DFT results

[PBEsol] monoclinic BaCuMnTe₃ (#11) (remark: another spin order may be lower): total magnetic moment = 4.00 μB per formula unit